DFT results

Ag4TeO5 (I4/m) by r²SCAN + SOC (remark: The undoped crystal's own electrons and holes change the coefficient by 10 μV/K or more up to 10¹⁹ per cm³ at 300 K, up to 10²¹ at 600 K and up to 10²¹ at 900 K, and the second set's often at heavier doping and lower temperature too. Those values, of which some even have their sign reversed, hang on the gap, and on giving electrons and holes the same relaxation time. r2SCAN usually makes a gap too narrow. HSE06 gives these bands a gap of 0.86 eV) -> undoped Seebeck coefficient with scattering by density of states (300 K) -221 μV/K, undoped Seebeck coefficient with scattering by density of states (600 K) -129 μV/K, undoped Seebeck coefficient with scattering by density of states (900 K) -103 μV/K
W3MoSe4S4 (P-6m2) by HSE06 + SOC -> undoped Seebeck coefficient with scattering by density of states (600 K) 172 μV/K, undoped Seebeck coefficient with scattering by density of states (900 K) 75 μV/K
Sb2S3 (antimony trisulfide) (C2/m) by r²SCAN + SOC (remark: The undoped crystal's own electrons and holes change the coefficient by 10 μV/K or more up to 10¹⁸ per cm³ at 900 K, and the second set's often at heavier doping and lower temperature too. Those values hang on the gap, and on giving electrons and holes the same relaxation time. r2SCAN usually makes a gap too narrow. HSE06 gives these bands a gap of 1.55 eV) -> undoped Seebeck coefficient with scattering by density of states (600 K) -924 μV/K, undoped Seebeck coefficient with scattering by density of states (900 K) -622 μV/K
Ba2MgAs2 (Cmc2_1) by HSE06 + SOC -> undoped Seebeck coefficient with scattering by density of states (900 K) -550 μV/K